First-principles data

Formula, Space group, Functional, Total spin moment [μB/formula unit]
Ba2YCoO5, P21/c, r2SCAN+U, 0.00
Cd4SiSe6, Cc, r2SCANh, 0.00